Simulation summary

HfTiCu [Cmmm, no. 65] was studied in r²SCAN, where its cell volume V (12 atoms) equals 203.1 Å³.